Computed values

We ran PET-MAD-S 1.6 (machine-learned potential) on rhombohedral CsLuS2 [R-3m, no. 166] and found that its volume of the conventional unit cell (hexagonal axes) is 331.6 Å³ and its number of formula units Z is 3. We ran r2SCAN on rhombohedral Na4PuS8Sc3 [R-3m, no. 166] and found that its cell volume (hexagonal axes) is 1010 Å³ and its number of formula units Z is 3. When cubic AlCo2 [Fd-3m, no. 227] is calculated with PBEsol, the unit cell volume is 280.6 Å³ and the number of formula units Z is 8. When rhombohedral Cd4HgSe5 [R3m, no. 160] is calculated with Stillinger-Weber (force field), the volume of the conventional unit cell (hexagonal axes) is 833.2 Å³ and the number of formula units Z is 3. When CdI2-type silicon disulfide is calculated with r2SCAN+D4, the unit cell volume is 54.99 Å³ and the number of formula units Z is 1. When tetragonal calcium nitride fluoride (Ca2NF) [I4_1/amd, no. 141] is calculated with r2SCAN+rVV10, the cell volume is 241.1 Å³, the number of formula units Z is 4 and the volume per atom is 15.07 Å³. When CaPtGe [P213] is calculated with PBEsol, the cell volume (12 atoms) is 265.2 Å³. We ran r2SCAN+rVV10 on NaBa4AgAs2Te2 [Pmmn] and found that its volume of the unit cell (Z = 2) is 684.4 Å³. We ran r2SCAN on trigonal ZnZr [P-3m1, no. 164] and found that its cell volume V is 78.84 Å³ and its number of formula units Z is 2. When YPd5Ge2 [Immm] is calculated with PBEsol, the unit cell volume (Z = 2) is 266.2 Å³. We ran LDA on rhombohedral CdHg4SeTe4 [R3m, no. 160] and found that its conventional cell volume (hexagonal axes) is 974.1 Å³ and its number of formula units Z is 3. We ran PBE on tetragonal BInN4Sc2 [I-4m2, no. 119] and found that its volume of the unit cell (16 atoms) is 179.2 Å³. When monoclinic Br4GaHgSnTl [Cm, no. 8] is calculated with HSE06, the unit cell volume (16 atoms) is 551.6 Å³. When Ni2Zr3S6 [R3] is calculated with r2SCAN, the volume of the conventional unit cell (hexagonal axes) is 608.2 Å³ and the number of formula units Z is 3. When monoclinic Ge3SiTa4Zr4 [Pm, no. 6] is calculated with PBEsol, the volume of the unit cell (12 atoms) is 215.2 Å³. When C6H4S4 [P21/c] is calculated with rVV10, the unit cell volume (56 atoms) is 760.1 Å³.